1. GeRb2S3 in C2/m, no. 12: r2SCAN+rVV10 Rb a-axis RMS displacement at 298 K 0.179 Å, b-axis RMS displacement of Rb at 298 K 0.178 Å, rms displacement of Rb along c at 298 K 0.163 Å, Ge a-axis RMS displacement at 298 K 0.139 Å, b-axis RMS displacement of Ge at 298 K 0.131 Å, rms displacement of Ge along c at 298 K 0.124 Å
2. CdF6Pb in R-3, no. 148: r²SCAN formation energy from the elements -2.2 eV per atom
3. GaKNa2O3 in Pnma, no. 62: r2SCANh static relative permittivity 13
4. Pm-3m PrCd (110)/Fm-3m Cu (111) junction: r2SCAN+rVV10 work of separation 2.56 J/m2, shortest interfacial contact distance 2.59 Å, contact potential difference (CPD) -1.38 eV
5. Co5O8Sb in C2/c, no. 15: r2SCAN+U second-order elastic constant C11 280 GPa, second-order elastic constant C12 124 GPa, second-order elastic constant C13 108 GPa, second-order elastic constant C22 251 GPa, second-order elastic constant C23 114 GPa, second-order elastic constant C33 264 GPa
6. Pmc2_1 InGaN2 (100) [wurtzite (11-20)] grown on I-42d CuAlS2 (101): r2SCAN+rVV10 with HSE06 band edges band offset VBM(InGaN2) − VBM(CuAlS2) 0.206 eV, band offset CBM(InGaN2) − CBM(CuAlS2) -1.33 eV
7. O3PdSe in C2/m, no. 12: r2SCAN+SOC (remark: The undoped crystal's own electrons and holes change the coefficient by 10 μV/K or more up to 10¹⁸ per cm³ at 600 K and up to 10¹⁹ at 900 K, and the second set's often at heavier doping and lower temperature too. Those values, of which some even have their sign reversed, hang on the gap, and on giving electrons and holes the same relaxation time. r2SCAN usually makes a gap too narrow. HSE06 gives these bands a gap of 2.18 eV) intrinsic Seebeck coefficient along the direction of highest electrical conductivity at 600 K 74 μV K⁻¹, intrinsic Seebeck coefficient along the direction of highest electrical conductivity at 900 K 67 μV K⁻¹, thermopower S at 600 K (undoped, direction of second-highest electrical conductivity) -492 μV K⁻¹, thermopower S at 900 K (undoped, direction of second-highest electrical conductivity) -368 μV K⁻¹, intrinsic S at T = 600 K along the principal axis with the smallest σ -472 μV K⁻¹, intrinsic S at T = 900 K along the principal axis with the smallest σ -362 μV K⁻¹
8. Mg0.333Ni0.667Ta2O6 in P4_2/mnm, no. 136, randomly mixed alloy: r2SCAN+U average Ni–O bond length 2.09 Å, average Mg–O bond length 2.09 Å
9. Ge3Sc5 in P6_3/mcm, no. 193: r²SCAN pressure dependence ∂ν_i/∂P of the highest-frequency vibration 5.0 cm-1/GPa, Grueneisen coefficient of the highest-lying vibrational mode 1.44, minimum mode Grüneisen parameter for frequencies at or above 50 cm-1 0.2, volumetric elastic modulus 89 GPa
10. Al3MoY4 in I4/mmm, no. 139: PET-OMat-S (machine-learned potential) lowest q = 0 optical phonon frequency ν_opt (minus sign if imaginary) 62.60 cm-1
11. Ca2PtSi2 in C2/m, no. 12: r2SCAN+DMFT at 600 K with a fixed double counting, paramagnetic DMFT bandgap E_g in the PM phase 0.0 eV, m*/m_band (DMFT) 1.01, electronic specific heat coefficient γ per formula unit from dynamical mean-field theory 3.9 mJ/(mol K²), DMFT local moment μ_loc (instantaneous) 0.803 μB, long-time μ_loc (DMFT) 0.00 μB
12. Pr2S5Zr in Pnma, no. 62: r²SCAN (remark: 4f levels left out) band-gap shift per unit pressure -10.0 meV/GPa, computed band-gap deformation potential dE_g/d ln V 0.79 eV, computed V(∂E_g^dir/∂V) 0.79 eV, bulk modulus (K) 79.2 GPa
13. CoS3Sb in Pnma, no. 62: r²SCAN S a-axis RMS displacement at 298 K 0.096 Å, b-axis RMS displacement of S at 298 K 0.082 Å, rms displacement of S along c at 298 K 0.091 Å
14. HfRh3 in Pm-3m: optB88-vdW magnetization M 0.0 Bohr magnetons per atom
15. Pd2Sb4Sr3 in C2/m, no. 12: r2SCAN+rVV10 Sr 4d partial density of states at the Fermi level per eV per Sr atom 0.22, Pd 4d partial density of states at the Fermi level per eV per Pd atom 0.29, Sb 5s partial density of states at the Fermi level per eV per Sb atom 0.018, Sb 5p partial density of states at the Fermi level per eV per Sb atom 0.42
16. Ta2Ru3Pt2 in C2/m: r²SCAN bare plasma frequency ω_pl 3.98 eV, square root of the mean-square Fermi velocity 3.79 ×10⁵ m/s, ρ_0 × λ 12.8 ×10⁻¹⁶ Ω m², minimum plasma frequency 3.44 eV, maximum Drude plasma frequency 4.40 eV, ρ_0λ along the best axis 10.9 ×10⁻¹⁶ Ω m²
17. RhZn15 in P-6m2, no. 187: r²SCAN electric field gradient V_zz at Rh -0.57 ×10²¹ V/m², Rh quadrupolar asymmetry parameter η_Q 0.00
18. GaHgSbTe in R3m, no. 160, temperature: 300, mass of: Hg, mass: 112.4: Boltzmann equation in r2SCAN+rVV10, with Hg's mass set to 112.4 mean relative phonon linewidth at 300 K (BTE, r2SCAN, one element's mass changed) 4.06 %, wave-like tunneling fraction of the lattice thermal conductivity at 300 K from the Boltzmann transport equation in r2SCAN with the mass of one element altered 3.19 %, four-phonon contribution to the total scattering rate of heat-carrying phonons at 300 K with one element's mass modified (BTE, r2SCAN) 33.1 %, κ-weighted median phonon MFP at 300 K with mass substitution on one element (Boltzmann transport, r2SCAN meta-GGA) 15.5 nm
19. Cu2CdGeS4 in I-42m, at 300 K: r²SCAN lattice contribution to the thermal conductivity parallel to a 5.5 W m-1 K-1, κ_L,b 5.5 W m-1 K-1, κ_lat (c axis) 4.1 W m-1 K-1
20. Ag5Te4Y in Immm, no. 71: r2SCAN+rVV10 formation energy from the elements -0.4 eV per atom
21. Y2Sc2GaN5 in R-3m, In substituting for Sc, 1 in 6: LDA (remark: doubtful: it includes the strain energy of another functional's geometry) substitution energy 4.6 eV
22. Ba4Ir3MgO12 in R-3m, no. 166: r²SCAN product of resistivity and electron mean free path along the least favourable axis 72.7 ×10⁻¹⁶ Ω m²
23. BaCrS2 in P4/nmm: TM average volume per atom 24 Å^3/atom
24. Chevrel phase MgMo6S8: HSE06 computed bandgap 0.0 eV; vs experiment: band gap = 0 eV (Chevrel, a metal, no gap)
25. Au0.133Ga0.867Sb in F-43m, no. 216, randomly mixed alloy: r2SCAN+rVV10 average volume per atom 28 Å^3/atom
26. CsPaSe2 in P2_1/m, no. 11: r2SCAN+rVV10 site-projected magnetic moment of Pa 1.33 μB
27. Gd2IrO2OsP2 in P-4m2, no. 115: r²SCAN average volume per atom 16 Å^3/atom
28. CuMo2Ti in F-43m, no. 216: LDA formation energy from the elements 0.1 eV per atom
29. AuO3V in Imma, no. 74, carriers: holes: HSE06 m_h* in the lightest direction (HSE06) 0.31 m_0, assured m*_DOS,h (HSE06) 2.09 m_0, N_v*K* for holes (HSE06) 4.8, assured hole Fermi surface complexity factor (HSE06) 4.8, HSE06 minimum direct VB1–VB2 splitting near the VBM 1.62 eV
30. Fm-3m BaO (100)/Pnma GeS (001) junction: r2SCAN+rVV10 work of separation 0.245 J/m2, shortest interfacial contact distance 3.13 Å, dipole-induced potential shift at the interface -0.869 eV
31. Ca2P2PtRh in Pmc2_1, no. 26: r²SCAN Im ε_inter at ħω = 3 eV 9.3, Im ε_inter at ħω = 5 eV 5.7
32. Y2Pt3Ge5 in Cmc21: anisotropic Eliashberg theory in r2SCAN Tc within anisotropic Migdal-Eliashberg theory at the r2SCAN level 0.6 K